First-principles data

When La2PdCu3 (Pmm2) is calculated with DFT-r2SCAN, the unit-cell volume (6 atoms) is 126.9 Å³.

We ran MACE-MPA-0 (machine-learned potential) on indium gallium aluminum phosphide (In2GaAl2P5) (I-4m2) and found that its unit-cell volume is 460.2 Å³, its number of formula units Z is 2 and its volume per atom is 23.01 Å³.

When intermetallic RhPtAl2 (P4/mmm) is calculated with DFT-PBEsol, the unit-cell volume (4 atoms) is 55.45 Å³.

We ran DFT-r2SCAN on niobium osmium boride (NbOsB3) (Cmcm) and found that its unit-cell volume is 190.4 Å³ and its number of atoms in the cell is 20.

When samarium nickel silicide (SmNiSi3) (Cmmm) is calculated with DFT-PBE, the unit-cell volume (20 atoms) is 338.0 Å³.

When intermetallic PdAu4In2 (Cmmm) is calculated with DFT-r2SCAN, the unit-cell volume is 270.5 Å³ and the number of atoms in the cell is 14.

We ran DFT-r2SCAN on Ag3CuAu2Sn2 (Amm2) and found that its unit-cell volume (16 atoms) is 291.3 Å³ and its volume per atom is 18.21 Å³.

We ran DFT-r2SCAN on Ru3GaGeAs (Amm2) and found that its unit-cell volume is 164.0 Å³, its number of atoms in the cell is 12 and its volume per atom is 13.67 Å³.

When neptunium iridium silicide (NpIr2Si2) (P4/nmm) is calculated with DFT-r2SCAN, the unit-cell volume (Z = 2) is 168.9 Å³.

We ran CHGNet 0.3.0 (machine-learned potential) on tantalum niobium oxide (TaNbO5) (P2/m) and found that its unit-cell volume is 256.8 Å³ and its number of atoms in the cell is 14.

We ran DFT-r2SCAN on MnCo2CuInSi (Cm) and found that its unit-cell volume is 159.6 Å³, its number of atoms in the cell is 12 and its volume per atom is 13.30 Å³.

We ran DFT-PBE on intermetallic MgIn3 (P6_3/mmc) and found that its unit-cell volume is 205.6 Å³ and its number of atoms in the cell is 8.

We ran PET-MAD-S 1.6 (machine-learned potential) on indium oxide (In2O) (Pn-3m) and found that its unit-cell volume (Z = 2) is 123.9 Å³.

We ran DFT-r2SCAN on Au5Tl (P6/mmm) and found that its unit-cell volume is 126.1 Å³ and its number of formula units Z is 1.

When FeSi-type ZrSb is calculated with DFT-HSE06, the unit-cell volume is 179.5 Å³ and the number of formula units Z is 4.

When LuSb5TeO12 (P1) is calculated with HSE06+D3, the unit-cell volume is 285.1 Å³ and the number of formula units Z is 1.